Calculated properties

compound	symmetry	method	result
Fe15Ni	R-3m, #166	DFT (r2SCAN)	cell volume (hexagonal axes, Z = 3) 559.2 Å³
Mn5Fe2Ni7	P4/mmm, #123	hybrid DFT (HSE06)	cell volume (Z = 1) 178.7 Å³; volume per atom 12.76 Å³
Ni2CuAg5Al2	Pm, #6	MACE-MPA-0 (machine-learned potential)	cell volume 155.8 Å³; number of formula units Z 1; volume per atom 15.58 Å³
CsC9	P6/mmm	DFT (r2SCAN)	cell volume (40 atoms) 580.8 Å³
SiC3	P-4m2, #115	MEAM (force field)	cell volume (Z = 1) 27.87 Å³
Ba2SnMo2N4	P1, #1	DFT (r2SCAN)	cell volume 377.1 Å³; number of formula units Z 2
CoPtGeSi	P4mm	PET-OMat-S (machine-learned potential)	cell volume (4 atoms) 55.43 Å³; volume per atom 13.86 Å³
SnSSe	P-3m1, #164	rev-vdW-DF2	cell volume 147.7 Å³; number of formula units Z 2; volume per atom 24.62 Å³
CsMg2Zn2P3	Pmmm, #47	DFT (r2SCAN)	cell volume 185.9 Å³; number of atoms in the cell 8
Ag	Fm-3m	DFT (PBEsol)	cell volume (4 atoms) 66.57 Å³
Hf2PbC MAX phase	-	hybrid DFT (HSE06)	cell volume (8 atoms) 143.0 Å³
KCuO	Cmcm, #63	r²SCAN+D4	cell volume 251.7 Å³; number of atoms in the cell 12; volume per atom 20.97 Å³